La4O4Se2S (No. 38), temperature: 300 K by DFT-r2SCAN => median speed (heat carriers along the worst direction) 1.7 km/s, median lifetime (heat carriers along the worst direction) 22 ps